{"compound": "Ba6P2NSe", "space_group": "P21/c", "method": "r2SCAN+rVV10", "ΔE_hull [meV per atom]": 76, "cohesion energy [eV atom⁻¹]": 4.02, "N(EF) [per eV per atom]": 0.26, "bare electronic specific heat coefficient γ [mJ/(mol K²)]": 6.2, "ρ [g/cm³]": 4.77}
{"compound": "La4Bi2N2Se", "space_group": "C2/m", "method": "r2SCAN+rVV10", "ΔE_hull [meV per atom]": 51, "cohesion energy [eV atom⁻¹]": 5.38, "N(EF) [per eV per atom]": 0.23, "bare electronic specific heat coefficient γ [mJ/(mol K²)]": 4.86, "ρ [g/cm³]": 6.75, "formation energy with SOC [eV atom⁻¹]": -1.575}
{"compound": "Y4Fe4In", "space_group": "C2/m", "method": "r²SCAN", "ΔE_hull [meV per atom]": 205, "cohesion energy [eV atom⁻¹]": 4.16, "N(EF) [per eV per atom]": 0.75, "bare electronic specific heat coefficient γ [mJ/(mol K²)]": 15.84, "ρ [g/cm³]": 5.91}
{"compound": "Ca3Pd3Ga2", "space_group": "Cmcm", "method": "r²SCAN", "ΔE_hull [meV per atom]": 46, "cohesion energy [eV atom⁻¹]": 3.78, "N(EF) [per eV per atom]": 0.51, "bare electronic specific heat coefficient γ [mJ/(mol K²)]": 9.68, "ρ [g/cm³]": 5.63}